Computed values

Q: What does DFT-r2SCAN give for orthorhombic SrAu₂ (No. 74)?
A: The plasma frequency is 4.68 eV, the v_F,rms is 8.62 ×10⁵ m/s, the product of resistivity and mean free path is 20.0 ×10⁻¹⁶ Ω m², the minimum plasma frequency is 3.93 eV, the max. plasma freq. is 5.15 eV and the figure of merit ρλ along the optimal transport axis is 16.6 ×10⁻¹⁶ Ω m².

Task: estimate the DFT-r2SCAN result for tetragonal SrRu₂Sn₂B (No. 123).
Answer: plasma frequency 3.13 eV, v_F,rms 4.74 ×10⁵ m/s, product of resistivity and mean free path 26.2 ×10⁻¹⁶ Ω m², minimum plasma frequency 2.94 eV, max. plasma freq. 3.49 eV and figure of merit ρλ along the optimal transport axis 22.6 ×10⁻¹⁶ Ω m²

Task: estimate the DFT-r2SCAN result for cubic Ca₅Ni₆Ge₆ (No. 229).
Answer: plasma frequency 3.57 eV, v_F,rms 4.93 ×10⁵ m/s and product of resistivity and mean free path 20.2 ×10⁻¹⁶ Ω m²

Task: estimate the DFT-r2SCAN result for tetragonal Mg₂RhPd (No. 123).
Answer: plasma frequency 5.56 eV, v_F,rms 8.37 ×10⁵ m/s, product of resistivity and mean free path 14.4 ×10⁻¹⁶ Ω m², minimum plasma frequency 5.50 eV, max. plasma freq. 5.58 eV and figure of merit ρλ along the optimal transport axis 14.3 ×10⁻¹⁶ Ω m²